Computed values

CaC2 [P3121] by r²SCAN -> crystal density 2.17 g/cc, crystal binding energy relative to isolated atoms 5.90 eV/atom [observed: CaC2 (tetragonal, I4/mmm): density = 2.22 g/cm³ (298 K)]
cubic Laves phase LaRu2 by r2SCAN+rVV10 -> crystal density 10.13 g/cc, crystal binding energy relative to isolated atoms 5.97 eV/atom, total density of states (TDOS) at EF 0.946 per eV per atom
NaHS [P3112] by r²SCAN -> crystal density 1.61 g/cc, E_hull (compound itself excluded from the hull) 13 meV per atom, crystal binding energy relative to isolated atoms 2.92 eV/atom [observed: NaHS (rhombohedral, R-3m): density = 1.79 g/cm³]
LiMo2Ni6 [Immm] by r²SCAN -> crystal density 8.65 g/cc, E_hull (compound itself excluded from the hull) 82 meV per atom, crystal binding energy relative to isolated atoms 4.49 eV/atom, total density of states (TDOS) at EF 0.67 per eV per atom
Na2Sb(AsF6)F6 [P-3] by r²SCAN -> crystal density 3.44 g/cc, E_hull (compound itself excluded from the hull) 2 meV per atom, crystal binding energy relative to isolated atoms 3.79 eV/atom
YCl3 [R-3c] by r2SCAN+rVV10 -> crystal density 2.96 g/cc, E_hull (compound itself excluded from the hull) 20 meV per atom, crystal binding energy relative to isolated atoms 4.75 eV/atom [observed: YCl3 (C2/m): density = 2.67 g/cm³, cohesive energy = 4.64 eV per atom (heats of formation)]
HfSn2O6 [P-31m] by r²SCAN -> crystal density 7.81 g/cc, crystal binding energy relative to isolated atoms 5.74 eV/atom
Mo3Ru [Pm-3n] by r²SCAN -> crystal density 10.60 g/cc, E_hull (compound itself excluded from the hull) 72 meV per atom, crystal binding energy relative to isolated atoms 5.74 eV/atom, total density of states (TDOS) at EF 1.00 per eV per atom
Cs3NiO2(O2)2 [P-1] by r2SCAN+U -> crystal density 4.02 g/cc, E_hull (compound itself excluded from the hull) 4 meV per atom
AgInTe2 [Fm-3m] by r²SCAN -> crystal density 7.57 g/cc, E_hull (compound itself excluded from the hull) 526 meV per atom, crystal binding energy relative to isolated atoms 2.30 eV/atom, total density of states (TDOS) at EF 0.81 per eV per atom [observed: AgInTe2 (I-42d): cohesive energy = 2.68 eV per atom (heat of atomization); AgInTe2 (chalcopyrite, I-42d): density = 6.12 g/cm³ (X-ray)]
GdCu2Si2 [I4/mmm] by r²SCAN -> crystal density 7.17 g/cc, crystal binding energy relative to isolated atoms 4.84 eV/atom, total density of states (TDOS) at EF 0.23 per eV per atom
Tl3Fe4F13 [I4/mmm] by r²SCAN -> crystal density 6.67 g/cc, crystal binding energy relative to isolated atoms 4.12 eV/atom, total density of states (TDOS) at EF 1.00 per eV per atom